orthorhombic BiCrNbO6 [Cmm2]
functional: r2SCAN+U
energy above hull: 120 meV/atom
density: 6.81 g/cm³
formation energy with spin-orbit coupling: -2.119 eV/atom